Computed values

| formula | space group | method | magnetic moment per atom [Bohr magnetons per atom] |
|---|---|---|---|
| La3UZr2N6 | C2/m, monoclinic | DFT (r2SCAN) | 0.00 |
| Cs2NaCdAs2 | Ibam, orthorhombic | r2SCAN+rVV10 | 0.13 |
| SiP | P63/mmc | DFT (r2SCAN) | 0.00 |
| Sr2CrO4 | P21/m, monoclinic | r2SCAN+U | 0.00 |
| Cs8Mg3Sn(SeO4)8·24H2O | P-1, triclinic | DFT (r2SCAN) | 0.00 |
| NbVO5 | P4/n, tetragonal | DFT (r2SCAN) | 0.00 |
| Ti2VC3 | Immm, orthorhombic | DFT (r2SCAN) | 0.00 |
| Ni3Cu | R-3m | HSEsol | 0.64 |